Calculated properties

When SrPd₂Sn₄ in Pnma is calculated with r²SCAN, the volume of the unit cell (28 atoms) is 649.9 Å³.
We ran r²SCAN on KMg₄P₃ in Cmcm and found that its unit cell volume (32 atoms) is 722.9 Å³.
We ran r²SCAN on NaRhBr₆ in R3̄ and found that its unit cell volume (hexagonal axes) is 662.3 Å³, its number of atoms in the cell is 24 and its volume per atom is 27.59 Å³.
When NaCu2VSe4 in P-42m is calculated with BLYP, the unit cell volume is 244.9 Å³ and the number of atoms in the cell is 8.